Simulation summary

In the lab, unstrained ZnO (zinc blende, F-43m) shows a band gap of 3.27 eV. Calculations on ZnO in F-43m (+2% biaxial strain in the (001) plane, other dimensions held) with GW (G₀W₀@PBE) yield a theoretical minimum vertical band gap of 1.650 eV.
Calculations on BiAu3I4Br2 in P-1 with r2SCAN+rVV10 yield a density ρ of 6.88 g/cm^3, a decomposition energy (negative if stable) of 33 meV/atom and a cohesive energy per atom of 2.55 eV/atom.